Task: estimate the DFT (PBEsol) result for KClF$_2$ (R$\bar{3}$m).
Answer: lowest optical phonon at the zone centre (negative if imaginary) 92.95 cm⁻¹, mean electronic relative permittivity 2.085, long-wavelength refractive index (mean over directions) 1.444 and birefringence (extraordinary less ordinary index) 0.264

Q: What does DFT (PBEsol) give for AuSn (P$\bar{6}$m2) (constrained to the AuAl lattice)?
A: The lowest optical phonon at the zone centre (negative if imaginary) is 158.4 cm⁻¹.

Task: estimate the DFT (PBEsol) result for TaSi$_4$GeC$_4$ (Cm).
Answer: lowest optical phonon at the zone centre (negative if imaginary) 94.50 cm⁻¹

Q: What does hybrid DFT (HSE06) give for Sc$_2$AlGa (Fm$\bar{3}$m)?
A: The lowest optical phonon at the zone centre (negative if imaginary) is 183.3 cm⁻¹.

Task: estimate the DFT (r2SCAN) result for HfRh2Al (Fm-3m).
Answer: lowest optical phonon at the zone centre (negative if imaginary) 156.7 cm⁻¹

Q: What does DFT (r2SCAN) give for Cs$_2$NiF$_6$ (cesium hexafluoronickelate(IV)) (Fm$\bar{3}$m)?
A: The lowest optical phonon at the zone centre (negative if imaginary) is 67.54 cm⁻¹, the mean lattice thermal conductivity at 300 K is 1.359 W/(m K) and the mean lattice thermal conductivity at 300 K with a single isotope of each element is 1.359 W/(m K).

Q: What does PET-OMat-S (machine-learned potential) give for K$_2$LiAs (R3m) (remark: doubtful: it relaxed to a cell whose proportions differ from the given one's by over 8%)?
A: The lowest optical phonon at the zone centre (negative if imaginary) is 100.9 cm⁻¹.

Task: estimate the MACE-MPA-0 (machine-learned potential) result for Hg3MgSeSTe2 (Cm, #8).
Answer: lowest optical phonon at the zone centre (negative if imaginary) 22.01 cm⁻¹

Q: What does hybrid DFT (HSE06) give for Sn$_2$Si$_2$CGe$_3$ (Amm2) (-4.5% [001] uniaxial strain)?
A: The lowest optical phonon at the zone centre (negative if imaginary) is 50.30 cm⁻¹.

Q: What does DFT (PBEsol) give for LuAu4In (Cmmm)?
A: The lowest optical phonon at the zone centre (negative if imaginary) is 29.50 cm⁻¹, the electron-phonon coupling constant λ is 0.361 and the electrons' mean free path at 300 K is 9.991 nm.

Task: estimate the DFT (r2SCAN) result for In$_4$BAs$_5$ (R3m) (constrained to the In$_4$BSb$_5$ lattice).
Answer: lowest optical phonon at the zone centre (negative if imaginary) -88.23 cm⁻¹

Experimentally, unstrained SrWO4 (I41/a) has a refractive index of 1.8719 (at 589 nm, along c).
Task: estimate the DFT (PBEsol) result for scheelite-type strontium tungstate (+1.5% [110] uniaxial strain).
Answer: lowest optical phonon at the zone centre (negative if imaginary) 70.36 cm⁻¹, mean electronic relative permittivity 3.614 and long-wavelength refractive index (mean over directions) 1.901